With SevenNet-0 (machine-learned potential), we obtain for a (110)-oriented surface of tetragonal TiTaIn2 (space group No. 123) (8.3 Å thick) a surface energy per unit area of 1.2 J m⁻².
With r²SCAN, we obtain for tetragonal Y2IrPd3Ge4 (space group No. 115) a nearest-neighbour Pd–Ge distance of 2.42 angstrom, a nearest-neighbour Ir–Ge distance of 2.50 angstrom and a nearest-neighbour Y–Ge distance of 3.14 angstrom.
Calculations on the (101) surface of SrNi4Sn2 (space group I4/mcm) (10.9 Å film) with r²SCAN yield a vacuum work function of 3.6 eV.
With r²SCAN, we obtain for LiBiPd2O4 (space group P4/nmm) (at 300 K) an ω at 50% κ_ph accumulation of 39 cm⁻¹ and an ω at 90% κ_ph accumulation of 140 cm⁻¹.
With r²SCAN, we obtain for ScCu2Ga on AlSb(110) an interfacial energy σ of 0.05 J m⁻².
Calculations on orthorhombic Sn5Sb4Te (space group No. 71) with r2SCAN+rVV10 yield a K_0 of 58 GPa.
With HSE06 + SOC, we obtain for n-type carriers in monoclinic Zn2MoO4(SeO3) (space group No. 4) a maximum PF/τ at 300 K of 8.6 ×10¹⁰ W/(m K² s), a maximum PF/τ at 600 K of 14 ×10¹⁰ W/(m K² s) and a maximum PF/τ at 900 K of 14 ×10¹⁰ W/(m K² s).
With HSE06+D3, we obtain for monoclinic In2S3 (space group No. 9) a theoretical direct band gap of 2.17 eV and a ρ of 4.33 g cm⁻³. In the lab, In2S3 (I41/amd) shows a density of 4.63 g/cm³. In the lab, In2S3 (β, I41/amd) shows a smallest direct gap of 2.03 eV (300 K, optical).
Calculations on orthorhombic ScHfPd2Al4 (space group No. 38) with r²SCAN yield a plasma frequency of 3.55 eV, a square root of the mean-square Fermi velocity of 6.51 ×10⁵ m/s, a ρ_0λ product of 27.0 ×10⁻¹⁶ Ω m², a min. plasma freq. of 1.67 eV, a maximum Drude plasma frequency of 4.26 eV and a ρ_0λ along the best axis of 18.6 ×10⁻¹⁶ Ω m².
Calculations on tetragonal NaSrBi2 (space group No. 123) with r2SCAN+rVV10 yield a volume of 31 Å³/atom.
With r2SCAN + SOC, we obtain for n-type carriers in orthorhombic CuScHfSe4 (space group No. 74) (remark: The undoped crystal's own electrons and holes change the coefficient by 10 μV/K or more up to 10¹⁹ per cm³ at 300 K, up to 10¹⁹ at 600 K and up to 10²⁰ at 900 K, and the second set's often at heavier doping and lower temperature too. Those values hang on the gap, and on giving electrons and holes the same relaxation time. r2SCAN usually makes a gap too narrow. HSE06 gives these bands a gap of 0.47 eV) a Seebeck coefficient S at T = 600 K and doping concentration 1e+18 cm⁻³ of -10 μV K⁻¹, a Seebeck coefficient S at T = 600 K and doping concentration 1e+19 cm⁻³ of -47 μV K⁻¹ and a Seebeck coefficient S at T = 600 K and doping concentration 1e+20 cm⁻³ of -92 μV K⁻¹.
With r²SCAN, we obtain for Sc2TiNiIr2Al3 (space group Amm2) a real part ε_1 of the complex permittivity for 633 nm light of 0.18 and an imaginary part of the dielectric constant at a wavelength of 633 nm of 21.
Calculations on monoclinic C14H18Au2Cl4N2 (space group No. 12) ((001)-plane biaxial strain: +1.5%, cell clamped out of plane) with PET-OMat-S+D3(BJ) (machine-learned potential) yield a strain-induced change in total energy of 0.536 meV/atom and an average of the two in-plane principal stresses (tension taken as positive) of 0.429 GPa.
With r²SCAN, we obtain for tetragonal FeGa4Al (space group No. 140) (+3% uniaxial strain parallel to [110]) a magnetization M of 0.2 μB per atom.
With r2SCAN+rVV10 with HSE06 band edges, we obtain for a native Ba interstitial in monoclinic Ba2TiS4 (space group No. 11) (remark: further charges may be stable) a zero-phonon transition energy for hole capture by the q = +1 defect of 2.46 eV, a relaxation energy E_rel (hole capture, initial charge +1) of 0.48 eV, a mean phonon energy of the q → q + 1 hole-capture transition with q = +1 of 34 meV, a lower-bound estimate of the Huang–Rhys parameter S for hole trapping in charge state +1 of 14.0, a classical activation barrier to radiationless hole capture at a centre of charge +1 of 2.05 eV and a free-to-bound emission peak (radiative hole capture, initial q = +1) of 1.98 eV.
With r2SCAN+DMFT at 600 K with a fixed double counting, we obtain for Cr2B (space group I4/mcm) (double counting: fixed, bands: r2scan, kelvin: 600) a relative DMFT spectral weight of the magnetic ions at the poorer gap edge (taken as 0 for no gap or a gap set by a wide band) of 0.00 %.
Calculations on a Zr3Ga2 contact to cadmium selenide (10-10) with r2SCAN with HSE06 band edges (remark: this method failed its lab check) yield a Schottky barrier height for electrons of -0.26 eV and a Schottky barrier height for holes of 1.68 eV.
Calculations on Ta2HfAsP2 (space group Amm2) with HSE (remark: doubtful: it includes the strain energy of another functional's geometry) yield a ΔH_f of -1.0 eV/atom.
With r2SCAN+rVV10, we obtain for body-centered tetragonal indium(101)/tetragonal Bi2OS2(001) a smallest cross-interface atomic separation of 3.03 angstrom and an interface dipole of -0.116 eV.
With r2SCAN+rVV10 with HSE06 band edges, we obtain for Sb on Se's site in CsTeSe3 (space group P21/c) (site 4e at 0.45 0.2 0.58) an emission linewidth at 300 K for electron capture by the 0 charge state of 0.30 eV.
With r²SCAN, we obtain for Sr6TiO8 (space group Fm-3m) a Pugh ratio (K/G) of 1.60, a longitudinal sound velocity of 6.22 km s⁻¹, a v_t of 3.64 km s⁻¹, an average acoustic velocity of 4.03 km s⁻¹, a T_D of 469 K and a minimum lattice thermal conductivity of 1.1 W m-1 K-1.
Calculations on the vacancy–vacancy complex (V(Ga)–V(O)) in monoclinic InGaZnO4 (space group No. 10) (long-range-ordered alloy) with HSE (remark: the host may rearrange around v_Ga–v_O(+2); a lower state of v_Ga–v_O(+2) may be missing) yield a (+2/0) CTL above the VBM of 1.03 eV and a (+2/0) CTL below the CBM of 1.95 eV.
With r²SCAN, we obtain for IrAsP (space group P21/c) a volume of 16 Å³/atom.
With r²SCAN, we obtain for trigonal Zr3GeCN (space group No. 164) a Zr 4d contribution to N(E_F) in states per eV per Zr atom of 0.49, a Ge 4s contribution to N(E_F) in states per eV per Ge atom of 0.014, a Ge 4p contribution to N(E_F) in states per eV per Ge atom of 0.20, a C 2p contribution to N(E_F) in states per eV per C atom of 0.052 and a N 2p contribution to N(E_F) in states per eV per N atom of 0.089.